Task: estimate the r²SCAN result for the 237Np Mössbauer spectrum of orthorhombic Np₂NaF₉ [Pnma].
Answer: isomer shift against NpAl2 (Np) -5 mm/s

Q: What does r2SCAN+rVV10 give for the 237Np Mössbauer spectrum of monoclinic NpLaBa₂S₆ [P2₁/c]?
A: The isomer shift against NpAl2 (Np) is -22 mm/s.

Task: estimate the r²SCAN result for the 237Np Mössbauer spectrum of PaNp2S6 [Immm].
Answer: isomer shift against NpAl2 (Np) 14 mm/s

Task: estimate the r2SCAN+rVV10 result for the 237Np Mössbauer spectrum of rhombohedral VNp₃K₄Te₈ [R-3m].
Answer: isomer shift against NpAl2 (Np) 17 mm/s